Calculated properties

Within r²SCAN+U, fredrikssonite (Mg₂MnO₂(BO₃)) is found to have a magnetization M of 0.0 μ_B/atom.